First-principles data

crystal & space group & method & result \\
\hline
Cr2 Te4 Zr1 & P$\bar{3}$m1 & r²SCAN+rVV10 & cell volume V (7 atoms) 176.5 Å³ \\
indium monotelluride (InTe) & P6$_{3}$/mmc & PBE+D3(BJ) & cell volume V (Z = 4) 283.4 Å³; volume per atom 35.43 Å³ \\
O6 Pb1 Sn1 Sr1 Zr1 & P4/mmm & DFT-PBE & unit cell volume 290.4 Å³; number of atoms in the cell 20 \\
Ti2InN & P63/mmc & DFT (r2SCAN) & volume of the conventional unit cell (8 atoms) 115.2 Å³ \\
Rh & Fd-3m & PET-OMat-S (machine-learned potential) & unit cell volume 360.8 Å³; number of atoms in the cell 24; volume per atom 15.03 Å³ \\
F4 La1 Rb1 & P4/mmm & DFT (r2SCAN) & cell volume 109.9 Å³; number of atoms in the cell 6 \\
Ge2 Ho1 Ru2 & I4/mmm & DFT (r2SCAN) & unit cell volume 177.9 Å³; number of atoms in the cell 10 \\
B5 Mg1 O10 Y1 & P2$_{1}$/c & DFT (r2SCAN) & unit-cell volume (68 atoms) 603.8 Å³; volume per atom 8.880 Å³ \\
Ag1 Hg2 In1 Y4 & R$\bar{3}$m & DFT (r2SCAN) & cell volume V (hexagonal axes) 609.3 Å³; number of atoms in the cell 24 \\
perovskite calcium zirconium sulfide & Pnma & r²SCAN+rVV10 & conventional cell volume 439.8 Å³; number of formula units Z 4 \\
LuScNi2Ga4 & Amm2 & DFT (r2SCAN) & cell volume (Z = 2) 252.2 Å³ \\
Co1 Sc1 Si2 & R$\bar{3}$m & DFT (r2SCAN) & volume of the unit cell (hexagonal axes, 12 atoms) 174.5 Å³ \\